Simulation summary

crystal, symmetry, theory, remark, result
Lu₂SeS, No. 123, vdW-DF-cx, -, unit-cell volume 81.88 Å³; number of formula units Z 1
BaLuCuSe₃, No. 63, r²SCAN+D3(BJ), -, unit-cell volume (24 atoms) 591.8 Å³; volume per atom 24.66 Å³
Ba₄GaSb₃O₁₂, No. 141, r²SCAN+rVV10, -, unit-cell volume (80 atoms) 1127 Å³
YS (yttrium monosulfide), No. 71, PET-MAD-S 1.6 (machine-learned potential), -, unit-cell volume (4 atoms) 84.72 Å³
SnGeO₄, No. 113, PBE, -, unit-cell volume (12 atoms) 135.8 Å³
Ta2Se3S, P3m1, PBE+D3(BJ), -, unit-cell volume 122.1 Å³; number of formula units Z 1
Cs₄PdSn₄, No. 15, PBE, -, unit-cell volume (36 atoms) 1581 Å³
Mg₃B₄O, No. 166, r2SCAN, -, unit-cell volume (hexagonal axes) 229.4 Å³; number of atoms in the cell 24
GeS₂O₈, No. 12, r²SCAN+D3(BJ), -, unit-cell volume (22 atoms) 276.1 Å³
NaAgF₂, No. 227, r2SCAN, -, unit-cell volume (64 atoms) 862.1 Å³; volume per atom 13.47 Å³
Mn₃RuGaSb₅, No. 186, r²SCAN+rVV10, -, unit-cell volume (Z = 2) 448.8 Å³; volume per atom 22.44 Å³
BaGaGeF, No. 129, PBEsol, -, unit-cell volume (Z = 2) 171.5 Å³
Ba2Pt2Pd2Sb3, I-4m2, PBEsol, -, unit-cell volume (Z = 2) 446.5 Å³
Sr₂IrRuFe₂Pb₄, No. 21, HSEsol, doubtful, unit-cell volume 466.8 Å³; number of atoms in the cell 20; volume per atom 23.34 Å³
Fe2P-type barium iodide, -, AM05, -, unit-cell volume 373.7 Å³; number of formula units Z 3
CaAl2Si2-type BaCd₂As₂, -, LDA, -, unit-cell volume (5 atoms) 129.5 Å³
Y₃TaO₇, No. 63, r2SCAN, -, unit-cell volume 579.9 Å³; number of formula units Z 4; volume per atom 13.18 Å³
GaTaO₄ (gallium tantalate), No. 65, r2SCAN, -, unit-cell volume 131.3 Å³; number of atoms in the cell 12; volume per atom 10.94 Å³
HfZrTiTe₆, No. 156, PBE+D3(BJ), -, unit-cell volume 245.3 Å³; number of formula units Z 1; volume per atom 27.25 Å³
GdGaAl₃, No. 42, HISS, -, unit-cell volume 389.2 Å³; number of formula units Z 4
FeTi2S2Se2, C2/m, PBEsol, -, unit-cell volume 219.2 Å³; number of atoms in the cell 14; volume per atom 15.66 Å³
CrI₂ (chromium(II) iodide), No. 149, r²SCAN+rVV10, -, unit-cell volume (9 atoms) 286.2 Å³; volume per atom 31.80 Å³
BaRh₂Cu₃, No. 191, PBEsol, -, unit-cell volume 96.89 Å³; number of atoms in the cell 6
PtHgF₆, No. 148, PET-OMat-S (machine-learned potential), -, "unit-cell volume (hexagonal axes, 24 atoms) 366.8 Å³"
KBC, No. 194, PBEsol, -, unit-cell volume (6 atoms) 67.67 Å³
ScGaN2, C2/m, r2SCAN, -, unit-cell volume 168.4 Å³; number of atoms in the cell 16
YGa₄AlN₆, No. 156, LDA, -, unit-cell volume 143.6 Å³; number of formula units Z 1
Al₂PNbO₈, No. 65, PBEsol, -, unit-cell volume (Z = 2) 219.5 Å³
MnSn₂O₆, No. 60, HSE06, -, unit-cell volume (Z = 4) 388.8 Å³; volume per atom 10.80 Å³
Zr7ScPb8, Cm, PBEsol, -, unit-cell volume (32 atoms) 765.4 Å³
delafossite AuAlO₂, No. 166, LDA, -, "unit-cell volume (hexagonal axes, 12 atoms) 129.7 Å³"
GaB₄O₆N, No. 186, r2SCAN, -, unit-cell volume (24 atoms) 187.4 Å³